CCaO3 (P-1) by DFT (r2SCAN) -> cell volume 119.9 Å³, number of formula units Z 2
BeCdHg2Te4 (I-42m) by hybrid DFT (HSE06) -> conventional cell volume (16 atoms) 504.1 Å³, volume per atom 31.51 Å³
C3Nb2Ta (Immm) by PET-MAD-S 1.6 (machine-learned potential) -> volume of the unit cell (Z = 2) 135.3 Å³
zincblende InSb by PET-MAD-S 1.6 (machine-learned potential) -> volume of the unit cell (8 atoms) 279.8 Å³, volume per atom 34.98 Å³
BrF6K (R-3) by DFT (PBEsol) -> unit cell volume (hexagonal axes, Z = 3) 363.3 Å³, volume per atom 15.14 Å³
CuLa2Te4 (P2_1) by r2SCAN+rVV10 -> cell volume V 423.4 Å³, number of formula units Z 2
CsLiCdTe2 (I-4m2) by MS-PBEl -> unit cell volume 359.4 Å³, number of atoms in the cell 10, volume per atom 35.94 Å³
As3B24P (R3m) by r2SCAN+rVV10 -> volume of the conventional unit cell (hexagonal axes, Z = 3) 761.9 Å³